Computed values

## orthorhombic SnLa6Ge2 (space group Immm, No. 71)
DFT (r2SCAN) results
energy above the ground-state hull: 68 meV atom⁻¹
atomization energy per atom: 4.55 eV per atom
DOS at EF: 0.73 per eV per atom
unenhanced Sommerfeld coefficient γ: 15.57 mJ/(mol K²)
ρ_calc: 6.39 g/cm³
ΔHf (incl. SOC): -0.703 eV per atom

## rhombohedral GdLi8O6 (space group R-3, No. 148)
DFT (r2SCAN) results
energy above the ground-state hull: 72 meV atom⁻¹
atomization energy per atom: 4.38 eV per atom
DOS at EF: 0.50 per eV per atom
unenhanced Sommerfeld coefficient γ: 17.7 mJ/(mol K²)
ρ_calc: 3.57 g/cm³

## monoclinic BaGeN (space group C2/m, No. 12)
DFT (r2SCAN) results
energy above the ground-state hull: 77 meV atom⁻¹
atomization energy per atom: 4.20 eV per atom
DOS at EF: 0.13 per eV per atom
unenhanced Sommerfeld coefficient γ: 0.93 mJ/(mol K²)
ρ_calc: 5.32 g/cm³

## V2Os3Si2 (space group R3m)
DFT (r2SCAN) results
energy above the ground-state hull: 10 meV atom⁻¹
atomization energy per atom: 6.59 eV per atom
DOS at EF: 0.05 per eV per atom
unenhanced Sommerfeld coefficient γ: 0.77 mJ/(mol K²)
ρ_calc: 12.2 g/cm³
ΔHf (incl. SOC): -0.426 eV per atom

## monoclinic Ti3US8 (space group C2/m, No. 12)
r2SCAN+rVV10 results
energy above the ground-state hull: 73 meV atom⁻¹
atomization energy per atom: 5.29 eV per atom
DOS at EF: 0.39 per eV per atom
unenhanced Sommerfeld coefficient γ: 10.9 mJ/(mol K²)
ρ_calc: 4.08 g/cm³
ΔHf (incl. SOC): -1.535 eV per atom

## rhombohedral AuPd4Mg2Sb (space group R-3m, No. 166)
DFT (r2SCAN) results
energy above the ground-state hull: 40 meV atom⁻¹
atomization energy per atom: 3.79 eV per atom
DOS at EF: 0.35 per eV per atom
unenhanced Sommerfeld coefficient γ: 6.64 mJ/(mol K²)
ρ_calc: 10.01 g/cm³
ΔHf (incl. SOC): -0.565 eV per atom

## Ca5(O2)(PO4)3 (space group P63/m)
DFT (r2SCAN) results
energy above the ground-state hull: 4 meV atom⁻¹
atomization energy per atom: 5.69 eV per atom
DOS at EF: 0.05 per eV per atom
unenhanced Sommerfeld coefficient γ: 2.6 mJ/(mol K²)
ρ_calc: 3.24 g/cm³

## orthorhombic InPt3Rh (space group Cmcm, No. 63)
DFT (r2SCAN) results
energy above the ground-state hull: 59 meV atom⁻¹
atomization energy per atom: 5.26 eV per atom
DOS at EF: 0.70 per eV per atom
unenhanced Sommerfeld coefficient γ: 8.25 mJ/(mol K²)
ρ_calc: 16.93 g/cm³
ΔHf (incl. SOC): -0.272 eV per atom

## Sc4AlC2Bi (space group P-6m2)
DFT (r2SCAN) results
energy above the ground-state hull: 78 meV atom⁻¹
atomization energy per atom: 5.30 eV per atom
DOS at EF: 0.33 per eV per atom
unenhanced Sommerfeld coefficient γ: 6.16 mJ/(mol K²)
ρ_calc: 5.00 g/cm³
ΔHf (incl. SOC): -0.642 eV per atom

## HfAuGa (space group P-6m2)
DFT (r2SCAN) results
energy above the ground-state hull: 12 meV atom⁻¹
atomization energy per atom: 4.78 eV per atom
DOS at EF: 0.29 per eV per atom
unenhanced Sommerfeld coefficient γ: 2.01 mJ/(mol K²)
ρ_calc: 13.6 g/cm³
ΔHf (incl. SOC): -0.607 eV per atom

## orthorhombic Ru2YGeC (space group Cmcm, No. 63)
DFT (r2SCAN) results
energy above the ground-state hull: 0.0 meV atom⁻¹
atomization energy per atom: 6.20 eV per atom
DOS at EF: 0.47 per eV per atom
unenhanced Sommerfeld coefficient γ: 5.50 mJ/(mol K²)
ρ_calc: 8.02 g/cm³

## tetragonal AlNi4Hf2Si3 (space group P-4m2, No. 115)
DFT (r2SCAN) results
energy above the ground-state hull: 56 meV atom⁻¹
atomization energy per atom: 5.65 eV per atom
DOS at EF: 0.48 per eV per atom
unenhanced Sommerfeld coefficient γ: 11.3 mJ/(mol K²)
ρ_calc: 8.60 g/cm³
ΔHf (incl. SOC): -0.751 eV per atom